Computed values

Ru8Ti (I4/mmm, #139) | GFN1-xTB (tight binding) | volume of the unit cell (18 atoms) 256.8 Å³ | volume per atom 14.26 Å³
La3N6PaSr2 (C2/m, #12) | r2SCAN | volume of the unit cell 433.2 Å³ | number of formula units Z 2
K2Ge2F4ICl (Pm) | r2SCAN | volume of the unit cell 255.8 Å³ | number of formula units Z 1
CaF2-type nickel disilicide | PBEsol | volume of the unit cell (12 atoms) 156.4 Å³ | volume per atom 13.03 Å³
Cs2Cu2SSe (Amm2) | PBEsol | volume of the unit cell 406.7 Å³ | number of atoms in the cell 12
Co3GaMg2 (R-3m, #166) | LDA | volume of the unit cell (hexagonal axes) 233.9 Å³ | number of atoms in the cell 18
cobalt monosilicide (CoSi) (R-3m, #166) | PBEsol | volume of the unit cell (hexagonal axes) 62.64 Å³ | number of formula units Z 3 | volume per atom 10.44 Å³
CoGaLaSi (Cmcm, #63) | MACE-MPA-0 (machine-learned potential) | volume of the unit cell (16 atoms) 306.5 Å³
CLu3Sn (Pm-3m, #221) | r2SCAN | volume of the unit cell 105.6 Å³ | number of formula units Z 1
SrCdSn2O6 (R3) | MACE-MPA-0 (machine-learned potential) | volume of the unit cell (hexagonal axes) 430.8 Å³ | number of atoms in the cell 30 | volume per atom 14.36 Å³
CdHg2S6Zn3 (P3m1, #156) | PBEsol+U | volume of the unit cell 262.4 Å³ | number of atoms in the cell 12
Ni3Ga2Al (P1) | r2SCAN | volume of the unit cell (Z = 4) 291.1 Å³ | volume per atom 12.13 Å³